Crystal  Space group  Theory  n(ω→0) from DMFT
V2LiO5  Pmn21, orthorhombic  r2SCAN+DMFT at 600 K with no U on the anions, paramagnetic, at long wavelengths  2.48